Calculated properties

Calculations on S incorporated on the P sublattice (SP) in IrPSb (P2_1/c, #14) (in the growth limit that most favours this defect) with r2SCAN with HSE06 band edges (remark: further charges may be stable) yield a formation energy ΔE_f with the Fermi level at the center of the bandgap of 0.81 eV.

With r2SCAN+rVV10 with HSE06 band edges, we obtain for interstitial Te (Te_i) in ordered Cd0.5Zn0.5Te (P-4m2, #115) (in the growth limit that most favours this defect) a formation energy ΔE_f with the Fermi level at the center of the bandgap of 1.78 eV.

Calculations on a P-on-B antisite defect (PB) in AsB2P (P-4m2, #115) (in the growth limit that most favours this defect) with r2SCAN with HSE06 band edges yield a formation energy ΔE_f with the Fermi level at the center of the bandgap of 3.85 eV.

Calculations on interstitial H in Ca2Pt3O8 (R-3m) (in equilibrium with the phases into which the crystal would decompose) with r2SCAN with HSE06 band edges (remark: further charges may be stable) yield a formation energy ΔE_f with the Fermi level at the center of the bandgap of 1.46 eV.